Crystal	Space group	Theory	Result
Pb4 Sc1 Ti1 Zr4	P4/m, #83	HISS+SOC	cell volume V (10 atoms) 230.2 Å³; volume per atom 23.02 Å³
BiSbS2I2	Pmc21	CHGNet 0.3.0+D3(BJ) (machine-learned potential)	cell volume V (Z = 2) 347.5 Å³
As2 O8 Ru1 Ti1	Amm2, #38	PBEsol	cell volume V (24 atoms) 296.3 Å³; volume per atom 12.35 Å³
In2 Si2 Ti1 V3	P3m1, #156	r²SCAN+D3(BJ)	cell volume V 135.4 Å³; number of formula units Z 1
Al2 Bi3 In3 P2	R3m, #160	LDA	cell volume V (hexagonal axes, Z = 3) 890.1 Å³; volume per atom 29.67 Å³
Li1 Na3 O6 Ti2	C2/c, #15	HSE06	cell volume V 496.3 Å³; number of formula units Z 4; volume per atom 10.34 Å³
CaLaIr2Sn2	P4mm	optB88-vdW	cell volume V (Z = 1) 145.1 Å³
Mg1 Mo1 N2	P6_3/mmc, #194	AM05	cell volume V 76.44 Å³; number of atoms in the cell 8; volume per atom 9.555 Å³